Computed values

HSE gives Co2Hf3In3 in P-62m, #189 a cell volume (8 atoms) of 146.6 Å³.
r²SCAN predicts that indium antimonide has a cell volume (Z = 4) of 281.8 Å³.
HSE gives Ca2MgN4W in Pmn21, #31 a cell volume of 246.3 Å³, a number of atoms in the cell of 16 and a volume per atom of 15.39 Å³.
GGA-PBEsol predicts that AgLi6Ni2 in C2/m, #12 has a cell volume of 241.9 Å³ and a number of atoms in the cell of 18.
GGA-PBEsol predicts that HfN4Nb3 in R-3m, #166 has a cell volume (hexagonal axes, 24 atoms) of 256.6 Å³.
r2SCAN+rVV10 gives BaTiN2 in P4/nmm a cell volume (8 atoms) of 126.2 Å³ and a volume per atom of 15.78 Å³.
SevenNet-l3i5 (machine-learned potential) gives Li2ZnSi3 in P3m1 a cell volume (6 atoms) of 93.81 Å³.
GGA-PBEsol predicts that AlGeP in P3m1, #156 has a cell volume (Z = 2) of 127.7 Å³ and a volume per atom of 21.28 Å³.